* SrCuGe(11-20) surface [P-6m2], 6.2 Å film: PET-MAD-S 1.6 (machine-learned potential) surface energy 0.97 J/m2
* Fe₅Co₄Ge(100) surface [C2/m]: DFT-r2SCAN surface energy 2.28 J/m2
* WCo₂Al(110) surface [P4/mmm], 5.7 Å film: r²SCAN+rVV10 surface energy 3.33 J/m2
* yttrium hypocarbide(11-20) surface [P-3m1], 5.3 Å film: DFT-PBEsol surface energy 1.37 J/m2
* D019 Mg₃Al(10-10) surface: DFT-r2SCAN surface energy 0.69 J/m2
* niobium trisulphide-I(10-2) surface [P-1], outermost layer S, subsurface half a plane of S and S: r²SCAN+rVV10 surface energy 0.40 J/m2
* WRu₇(20-21) surface [P-6m2]: DFT-r2SCAN surface energy 3.18 J/m2
* TiRhCuSn(110) surface [F-43m], 8.8 Å film: TM (remark: doubtful: it includes the strain energy of another functional's geometry) surface energy 1.86 J/m2
* ZrNb₃N₄(11-20) surface [P-6m2], 6.0 Å film: DFT-r2SCAN surface energy 2.62 J/m2
* DyAl(110) surface [Pm-3m], 10.1 Å film: MACE-MPA-0 (machine-learned potential) surface energy 1.01 J/m2
* Ag₂ZnSiTe₄(101) surface [I-42m]: r²SCAN+rVV10 surface energy 0.39 J/m2
* NaVO₂(10-17) surface [R-3m]: DFT-r2SCAN surface energy 1.11 J/m2
* lithium metagallate(010) surface [Pna2₁]: DFT-r2SCAN surface energy 1.41 J/m2
* Li₃YMg₄(321) surface [Im-3m]: DFT-r2SCAN surface energy 0.61 J/m2
* SrInAlGe₂(11-20) surface [P3m1], 8.7 Å film: DFT-HSE06 (remark: doubtful: it includes the strain energy of another functional's geometry) surface energy 0.66 J/m2
* ZnGeN2 [P21/c], (100) surface, ending in Zn over N: DFT-r2SCAN surface energy 0.75 J/m2
* Y2HfH7 [P-3m1], (01-11) surface: DFT-r2SCAN surface energy 0.88 J/m2
* tantalum monophosphide(102) surface [I4₁md]: DFT-r2SCAN surface energy 2.66 J/m2
* CaCo₂Si₂(101) surface [I4/mmm], outermost layer Si, subsurface Co: DFT-r2SCAN surface energy 1.99 J/m2
* Cu₃Se₂S₂(100) surface [I2₁3]: DFT-r2SCAN surface energy 0.04 J/m2
* BaZn5 [P6/mmm], (10-10) surface: DFT-r2SCAN surface energy 0.71 J/m2
* yttrium orthoborate(310) surface [Cmcm]: DFT-r2SCAN surface energy 0.91 J/m2
* Nb₂Mo(110) surface [I4/mmm]: DFT-r2SCAN surface energy 2.53 J/m2
* Sc₂HfSe₄(110) surface [Cmmm]: DFT-r2SCAN surface energy 0.69 J/m2